First-principles data

NaCu₂Ta₄O₁₂ (sodium copper tantalum oxide) [Immm, no. 71] by r2SCAN (remark: the magnetic order is undecided) -> largest atomic moment 0.40 μB, magnetisation 0.05 T, size of the spin polarisation at Fermi level 100 %, lead of parallel spins over the best other order 1.2 meV per magnetic atom
RaAl₂O(BO₃)₂ [R32, no. 155] by r2SCAN -> volume 15.3 Å³/atom
K₄(H₂P₂O₇)₂·H₂O [C2/c, no. 15], H vacancy defect (VH), crystallographic site 8f, atomic coordinates (0.09, 0.3, 0.65) by r²SCAN with HSE06 band edges (remark: further charges may be stable) -> zero phonon line (electron capture at charge 0) 5.27 eV, relaxation energy (electron capture at charge 0) 1.31 eV, mean phonon energy (electron capture at charge 0) 105 meV, classical barrier to nonradiative capture (electron capture at charge 0) 3.01 eV, emission peak if radiative (electron capture at charge 0) 3.97 eV, emission width at 300 K (electron capture at charge 0) 0.89 eV
ordered Mg₀.₅Cd₀.₅S [R3m, no. 160], +0.5% [0001] uniaxial strain by evGW0@r²SCAN -> calculated smallest direct gap 3.459 eV